Calculated properties

compound; symmetry; theory; result
CrCdO4; Cmcm; r2SCAN; volume of the conventional unit cell (24 atoms) 343.9 Å³
MnKRb2H6; Fm-3m; r2SCAN; "unit cell volume 624.0 Å³; number of atoms in the cell 40; volume per atom 15.60 Å³"
BaYS2; R-3m; r2SCAN; "unit-cell volume (hexagonal axes) 311.2 Å³; number of formula units Z 3"
Ga2SeS; Cm; r2SCAN+D3(BJ); "unit-cell volume 186.0 Å³; number of formula units Z 2"
Li2TaNbO6; C2; MACE-MPA-0 (machine-learned potential); "conventional cell volume 252.9 Å³; number of formula units Z 2"
B5P2AsSb2; R3m; PET-MAD-S 1.6 (machine-learned potential); "unit cell volume (hexagonal axes) 875.7 Å³; number of atoms in the cell 60"
AlGa2P2Sb; P3m1; PET-MAD-S 1.6 (machine-learned potential); "unit cell volume 138.2 Å³; number of atoms in the cell 6; volume per atom 23.03 Å³"
TiKO6I; P312; SevenNet-l3i5 (machine-learned potential); "unit cell volume 141.5 Å³; number of formula units Z 1; volume per atom 15.72 Å³"
Al5Co2Ru3; R-3m; MACE-MPA-0 (machine-learned potential); "unit cell volume (hexagonal axes, 30 atoms) 385.2 Å³; volume per atom 12.84 Å³"
TaWPt6; P-6m2; HISS+SOC; volume of the unit cell (8 atoms) 121.0 Å³
Bi2RbClF6; P-3m1; HSE06; conventional cell volume (Z = 1) 174.2 Å³
Al11GaMg17; Cm; MS2; unit cell volume (Z = 2) 1143 Å³
CdAg2GeSeTe3; Cm; HSE06; "cell volume V (Z = 2) 494.1 Å³; volume per atom 30.88 Å³"
Ti4MgCaO10; Amm2; HSE06; "cell volume V (32 atoms) 445.1 Å³; volume per atom 13.91 Å³"
ScHf2ZrC2N2; R-3m; r2SCAN; "unit cell volume (hexagonal axes) 291.6 Å³; number of formula units Z 3; volume per atom 12.15 Å³"
Cu6Ni3W4S20; C2; r2SCAN+rVV10; "unit cell volume 1121 Å³; number of atoms in the cell 66; volume per atom 16.99 Å³"
Bi2CdSrK2; P-4m2; B1WC; "volume of the conventional unit cell 224.2 Å³; number of atoms in the cell 6"
GaZnMn4N2; P-6m2; r2SCAN; unit cell volume (8 atoms) 95.04 Å³
Zn2PbS3; P3m1; MACE-MPA-0 (machine-learned potential); "volume of the unit cell 146.3 Å³; number of atoms in the cell 6"
Zn9Co2Zr3; Immm; r2SCAN; "unit cell volume 428.1 Å³; number of atoms in the cell 28"
AlCuW2; Pmmm; BEEF-vdW; "unit-cell volume 59.74 Å³; number of atoms in the cell 4"
ZrSi2-type HfGe2; -; r2SCAN+SOC; unit-cell volume (Z = 4) 213.3 Å³
antifluorite Li2Te; Fm-3m; SevenNet-l3i5 (machine-learned potential); "cell volume 276.7 Å³; number of formula units Z 4; volume per atom 23.06 Å³"
NbSiO4; P1; r2SCAN; cell volume V (72 atoms) 985.7 Å³
AuCu3; Pmm2; PBEsol; "unit cell volume (4 atoms) 51.84 Å³; volume per atom 12.96 Å³"
Ni2Ge; P21/m; r2SCAN; "volume of the conventional unit cell 71.88 Å³; number of formula units Z 2"
CdLiNaO2; I212121; r2SCAN; unit cell volume (Z = 4) 261.0 Å³
Zr4Pd5In; P4/mmm; r2SCAN+D3(BJ); unit cell volume (10 atoms) 181.8 Å³
Ni2CuCo; P2/m; r2SCAN; "volume of the conventional unit cell 86.41 Å³; number of formula units Z 2"
Sn6Si3C; I-4m2; PBEsol; volume of the unit cell (Z = 2) 515.2 Å³
Sn4TeS7; P3m1; SCAN+rVV10; conventional cell volume (12 atoms) 293.8 Å³
MgMnGe2O6; R3; r2SCAN+U; "unit cell volume (hexagonal axes) 291.6 Å³; number of formula units Z 3"